First-principles data

- Sc5Ag4Li (#123): HSEsol unit cell volume (Z = 1) 197.5 Å³
- chalcopyrite AgGaS2 (I-42d): HSE06 cell volume V 346.9 Å³, number of atoms in the cell 16
- Li2PdIn (#216): HISS cell volume (16 atoms) 258.5 Å³
- In2AlP3 (#156): PBEsol+D3(BJ) cell volume 140.6 Å³, number of formula units Z 1, volume per atom 23.44 Å³
- Rb2ZrO3 (#12): r2SCAN conventional cell volume (24 atoms) 408.7 Å³
- MgGa2S4 (#15): r2SCAN+D4 volume of the conventional unit cell 1736 Å³, number of formula units Z 12
- ScZrRuAu (#99): r2SCAN volume of the unit cell 73.20 Å³, number of formula units Z 1
- ScCrC2 (#59): r2SCAN unit cell volume (Z = 4) 165.1 Å³, volume per atom 10.32 Å³
- MgHg2ZnSe4 (#160): SCAN+rVV10 unit cell volume (hexagonal axes, 24 atoms) 632.8 Å³
- Cs2Pb2I3Br3 (#26): PET-MAD-S 1.6 (machine-learned potential) unit-cell volume (20 atoms) 851.5 Å³
- Pb2CdSeTe2 (#139): r2SCAN cell volume 380.9 Å³, number of atoms in the cell 12
- Ti2SSeTe2 (#6): BEEF-vdW unit-cell volume 154.6 Å³, number of atoms in the cell 6
- TiNiSi (F-43m): PBEsol unit cell volume 167.9 Å³, number of formula units Z 4, volume per atom 13.99 Å³
- NiPdF6 (#225): r2SCAN+U unit cell volume (32 atoms) 468.5 Å³, volume per atom 14.64 Å³
- SiTe (#36): rVV10 unit cell volume 233.8 Å³, number of formula units Z 4, volume per atom 29.23 Å³
- CaTiGa (#129): vdW-DF3-opt2 conventional cell volume 134.3 Å³, number of formula units Z 2, volume per atom 22.39 Å³